Computed values

hexagonal CoAuSe2 (No. 194)
functional: r²SCAN
unit cell volume (8 atoms): 157.7 Å³

monoclinic TaMoAs2 (No. 11)
functional: PET-MAD-S 1.6 (machine-learned potential)
unit-cell volume: 136.6 Å³
number of formula units Z: 2

orthorhombic Sr2Au2Sn (No. 71)
functional: r²SCAN
unit cell volume (Z = 2): 274.6 Å³

Sn2Si3 (Cm)
functional: GFN1-xTB (tight binding)
cell volume V: 514.0 Å³
number of formula units Z: 4

pyrite-type platinum diarsenide
functional: rev-vdW-DF2
volume of the unit cell (12 atoms): 223.5 Å³

tetragonal Li2EuGeS4 (No. 121)
functional: BEEF-vdW
unit-cell volume (16 atoms): 340.2 Å³
volume per atom: 21.26 Å³

orthorhombic nickel monoaluminide (NiAl) (No. 63)
functional: r²SCAN
unit cell volume: 97.52 Å³
number of atoms in the cell: 8

tetragonal Cd4ZnSeTe4 (No. 119)
functional: AM05
cell volume V: 634.5 Å³
number of formula units Z: 2